First-principles data

| crystal | space group | system | functional | result |
|---|---|---|---|---|
| CrTiNbO6(110) surface | P-42_1m, no. 113 | - | r²SCAN+U | VBM depth below vacuum 6.84 eV |
| RbScSeS | Pm, no. 6 | 3/3 superlattice | r2SCAN | heat of formation -1.92 eV/atom |
| Sr2CaAu4Al3 | P-4m2 | - | r2SCAN | average partial charge on strontium by Bader partitioning 1.42 e; average partial charge on calcium by Bader partitioning 1.31 e; average partial charge on gold by Bader partitioning -1.96 e; average partial charge on aluminum by Bader partitioning 1.23 e |
| CaSnF6 | R-3, no. 148 | substitutional Sb on the Sn site (Sb_Sn) | HSE06 | (0/+) charge transition level above the VBM 5.72 eV; (0/+) charge transition level below the CBM 2.43 eV; (-/0) charge transition level above the VBM 6.01 eV; (-/0) charge transition level below the CBM 2.14 eV |